DFT results

Calculations on AuTi₂Zr (P4₂/mmc, tetragonal) with r2SCAN yield a plasma frequency of 2.43 eV, a rms Fermi velocity of 2.23 ×10⁵ m/s, a resistivity times mean free path of 20.5 ×10⁻¹⁶ Ω m², a lowest plasma frequency of 2.20 eV, a highest plasma frequency of 2.84 eV and a resistivity times mean free path along best axis of 16.2 ×10⁻¹⁶ Ω m². With r2SCAN, we obtain for As₄CuMgSi₂ (I4̄, tetragonal) a plasma frequency of 2.57 eV, a rms Fermi velocity of 2.83 ×10⁵ m/s, a resistivity times mean free path of 23.5 ×10⁻¹⁶ Ω m², a lowest plasma frequency of 2.55 eV, a highest plasma frequency of 2.61 eV and a resistivity times mean free path along best axis of 23.2 ×10⁻¹⁶ Ω m². Calculations on AlPt₃Sr₂Zn₄ (P4̄m2, tetragonal) with r2SCAN yield a plasma frequency of 4.33 eV, a rms Fermi velocity of 6.04 ×10⁵ m/s, a resistivity times mean free path of 16.7 ×10⁻¹⁶ Ω m², a lowest plasma frequency of 3.23 eV, a highest plasma frequency of 4.79 eV and a resistivity times mean free path along best axis of 13.3 ×10⁻¹⁶ Ω m². Calculations on As₂₃Cu₄₄Sr₇ (Fm3̄m, cubic) with r2SCAN yield a plasma frequency of 1.58 eV, a rms Fermi velocity of 2.04 ×10⁵ m/s and a resistivity times mean free path of 44.8 ×10⁻¹⁶ Ω m². Calculations on Au₂InLa₈ (C2/m, monoclinic) with r2SCAN yield a plasma frequency of 2.20 eV, a rms Fermi velocity of 2.75 ×10⁵ m/s, a resistivity times mean free path of 29.5 ×10⁻¹⁶ Ω m², a lowest plasma frequency of 1.70 eV, a highest plasma frequency of 2.47 eV and a resistivity times mean free path along best axis of 23.2 ×10⁻¹⁶ Ω m². With r2SCAN, we obtain for La₂Pt₃RhSb₄ (P4̄m2, tetragonal) a plasma frequency of 3.50 eV, a rms Fermi velocity of 5.30 ×10⁵ m/s, a resistivity times mean free path of 22.8 ×10⁻¹⁶ Ω m², a lowest plasma frequency of 2.67 eV, a highest plasma frequency of 3.85 eV and a resistivity times mean free path along best axis of 18.6 ×10⁻¹⁶ Ω m². With r2SCAN, we obtain for Ga₉Ru₅Sr₂ (I4/mmm, tetragonal) a plasma frequency of 2.11 eV, a rms Fermi velocity of 2.60 ×10⁵ m/s, a resistivity times mean free path of 31.3 ×10⁻¹⁶ Ω m², a lowest plasma frequency of 2.00 eV, a highest plasma frequency of 2.17 eV and a resistivity times mean free path along best axis of 30.3 ×10⁻¹⁶ Ω m². Calculations on PdZn₄ (Cmmm, orthorhombic) with r2SCAN yield a plasma frequency of 7.79 eV, a rms Fermi velocity of 11.7 ×10⁵ m/s, a resistivity times mean free path of 9.99 ×10⁻¹⁶ Ω m², a lowest plasma frequency of 7.29 eV, a highest plasma frequency of 8.68 eV and a resistivity times mean free path along best axis of 8.27 ×10⁻¹⁶ Ω m².